Simulation summary

r2SCAN predicts that rhombohedral Co3Cu3S8 in No. 166 has an energy above hull of 35 meV/atom, a cohesive energy of 3.95 eV/atom, a states at Fermi level of 0.51 per eV per atom, an unenhanced Sommerfeld coefficient of 16.8 mJ/(mol K²) and a density of 4.82 g/cm³. r2SCAN predicts that CaAuZn2Sn in I4mm has an energy above hull of 59 meV/atom, a cohesive energy of 2.79 eV/atom, a states at Fermi level of 0.38 per eV per atom, an unenhanced Sommerfeld coefficient of 4.45 mJ/(mol K²), a density of 7.53 g/cm³ and a formation energy with spin-orbit coupling of -0.459 eV/atom. r²SCAN+U predicts that rhombohedral V3GaZn2O8 in No. 148 has a vibrational entropy (50 K) of 8 J/(mol K), a vibrational entropy (100 K) of 45 J/(mol K), a vibrational entropy (200 K) of 141 J/(mol K), a vibrational entropy (298 K) of 234 J/(mol K), a vibrational entropy (600 K) of 442 J/(mol K) and a vibrational entropy (1000 K) of 612 J/(mol K). r2SCAN predicts that orthorhombic MnCuAsS4 in No. 74 has an energy above hull of 58 meV/atom, a cohesive energy of 3.56 eV/atom, a states at Fermi level of 0.35 per eV per atom, an unenhanced Sommerfeld coefficient of 5.67 mJ/(mol K²) and a density of 4.22 g/cm³. r2SCAN predicts that Ca2MgCu2 in Immm has an energy above hull of 19 meV/atom, a cohesive energy of 2.83 eV/atom, a states at Fermi level of 0.61 per eV per atom, an unenhanced Sommerfeld coefficient of 7.20 mJ/(mol K²) and a density of 3.35 g/cm³. r²SCAN, harmonic, at constant volume gives cubic GaNiTa in No. 216 (element: Ni) a harmonic heat capacity at 298 K by r2SCAN of 69.0 J/(mol K). r2SCAN predicts that hexagonal Al3NiSc3Si2 in No. 189 has an energy above hull of 0.0 meV/atom, a cohesive energy of 4.86 eV/atom, a states at Fermi level of 0.40 per eV per atom, an unenhanced Sommerfeld coefficient of 8.55 mJ/(mol K²) and a density of 3.71 g/cm³. r2SCAN gives tetragonal Ga4PtPd in No. 123 an energy above hull of 13 meV/atom, a cohesive energy of 4.05 eV/atom, a states at Fermi level of 0.35 per eV per atom, an unenhanced Sommerfeld coefficient of 4.98 mJ/(mol K²), a density of 9.26 g/cm³ and a formation energy with spin-orbit coupling of -0.526 eV/atom.